1. K<sub>2</sub>GeTe<sub>4</sub> in P2<sub>1</sub>/c, #14: r2SCAN+rVV10 shifted to the HSE06 gap calculated offset of the absorption onset above the band gap 0.18 eV, photon energy at which the direct absorption coefficient reaches 10 μm⁻¹ 2.13 eV, α<sub>dir</sub>(589 nm) 9.5 per μm, ideal solar conversion efficiency of a 0.5 micron thick PV cell without phonon-assisted absorption 22.7 %
2. V<sub>4</sub>MnNiO<sub>12</sub> in C2, #5: r2SCAN+U shifted to the HSE06 gap calculated offset of the absorption onset above the band gap 0.04 eV, photon energy at which the direct absorption coefficient reaches 10 μm⁻¹ 3.01 eV, α<sub>dir</sub>(589 nm) 0.00 per μm, ideal solar conversion efficiency of a 0.5 micron thick PV cell without phonon-assisted absorption 7.7 %